DFT results

When tantalum on the yttrium site (TaY) in M'-TaYO4 is calculated with r2SCAN with HSE06 band edges, the no-phonon line energy for hole trapping by the defect in charge state +1 is 4.01 eV, the relaxation energy E_rel (hole capture, initial charge +1) is 0.81 eV, the mean phonon energy ħω for hole capture at q = +1 is 77 meV, the lower bound on the HR factor for hole capture at charge +1 is 10.5, the classical activation energy for non-radiative capture of a hole by the defect with charge +1 is 3.15 eV and the PL peak position for radiative hole capture by the +1 charge state is 3.20 eV.
When TaTe2Cl2 (space group C2/m) is calculated with r2SCAN+rVV10 shifted to the HSE06 gap, the n (λ = 589 nm, E at 54° to a) is 2.85, the n (E ∥ b, λ = 589 nm) is 3.32 and the refractive index at 589 nm at 31° to the c axis is 3.75.
We ran hybrid DFT (HSE06) on Fe7Li5O12 (space group C2) and found that its calculated energy band gap is 1.52 eV.
We ran r2SCAN+rVV10 on Ag(111) on top of SrMoO4(112) and found that its interfacial separation is 1.82 Å.